DFT results

Q: What does WC give for rhombohedral Y₂Fe₁₇C₃ (R3̄m)?
A: The M_tot is 30.27 μB per formula unit.

Q: What does r²SCAN give for monoclinic Rb₂KCrO₃ (P2₁/c)?
A: The M_tot is 0.00 μB per formula unit.

Q: What does HSE12s give for Ti2Fe2RhPdAl2 (P-4m2) (remark: doubtful: the run may have ended in a false, metastable or unconverged electronic or spin state; another spin order may be lower)?
A: The total spin moment per formula unit is 5.00 μB.

Q: What does vdW-DF-cx give for orthorhombic Mn₃Ni₃Ge₂ (Amm2) (remark: another spin order may be lower)?
A: The total magnetic moment is 6.32 μB per formula unit.

Q: What does r²SCAN give for rhombohedral Mg₄ZrN₃ (R3̄m)?
A: The magnetic moment per formula unit is 0.00 μB.

Q: What does r²SCAN give for orthorhombic Sr₃Pt₂Ga (Pnma)?
A: The total spin moment is 0.00 μB/formula unit.

Q: What does GGA-PBEsol give for monoclinic RuWO₅ (C2/c)?
A: The magnetic moment is 0.37 μB per formula unit.

Q: What does r²SCAN give for B2 FeCo (Pm3̄m)?
A: The total magnetic moment per formula unit is 4.8 μB.

Q: What does LAK give for CoAu4Cu5 (P3m1) (remark: another spin order may be lower)?
A: The total magnetic moment per formula unit is 1.99 μB.

Q: What does r²SCAN give for rhombohedral TiW₂Mn₂ (R3̄m)?
A: The net magnetic moment is 0.00 μB/formula unit.

Task: estimate the r²SCAN result for trigonal ZrMn₂Pd₃ (P3̄m1).
Answer: net moment 2.86 μB/formula unit

Task: estimate the r²SCAN result for cubic Eu₃TlC (Pm3̄m).
Answer: total spin moment 0.00 μB per formula unit